DFT results

compound & space group & theory & total (electronic + ionic) dielectric constant \\
\hline
Rb2TeO2F4 & I4/m & DFT-PBEsol & 5.6 \\
SrCaMnGaO$_{5}$ & C2 & r²SCAN+U and HSE06 & 13.6 \\
NH$_{4}$V(NH$_{3}$)O(PO$_{4}$) & P2$_{1}$ & r²SCAN+U+rVV10 and HSE06 & 5.7 \\
NaLiPdF6 & P312 & DFT (r2SCAN) & 4.7 \\